Crystal & Symmetry & Method & Result & expt. \\
\hline
LiPb$_{2}$BiSe$_{4}$ & P2/m & r2SCAN+rVV10 & m$_{h}$* (13° from c*) 0.38 m0; effective mass of holes in the b direction 0.80 m0; effective mass of holes at 13° to the a-axis 0.81 m0 & - \\
KTlMn$_{2}$Cl$_{6}$ & C2/c & r2SCAN+U+rVV10 & m$_{h}$* (13° from c*) 8.8 m0; effective mass of holes at 13° to the a-axis 17 m0; effective mass of holes in the b direction 23 m0 & - \\
Ti6CCl12 & P1 & r2SCAN+U & effective mass of holes in the [01$\bar{1}$] direction 15 m0; effective mass of holes in the [011] direction 25 m0 & - \\
SnS & P4/m & r2SCAN+rVV10 & in-plane (ab) hole effective mass 2.5 m0; hole effective mass along c 1.6 m0 & SnS (orthorhombic, Pnma): hole mass = 0.2 m_e (single crystal, in the basal plane, infrared free-carrier reflection), hole mass = 0.95 m_e (density-of-states) \\
Rb$_{3}$CeAc$_{3}$O$_{8}$ & R$\bar{3}$m & DFT-r2SCAN & in-plane (ab) hole effective mass 1.5 m0; hole effective mass along c 3.3 m0 & - \\
LiNbO$_{3}$ & Pbcm & DFT-r2SCAN & hole effective mass along c 2.1 m0; effective mass of holes in the b direction 7.3 m0; hole eff. mass (a direction) 12 m0 & - \\
Li3Tm2ScSe6 & C2/m & DFT-r2SCAN & out-of-plane hole effective mass (⊥ ab) 0.52 m0; effective mass of holes in the b direction 1.1 m0; hole eff. mass (a direction) 1.1 m0 & - \\
CsScGeCl$_{6}$ & P312 & r2SCAN+rVV10 & in-plane (ab) hole effective mass 19 m0 & - \\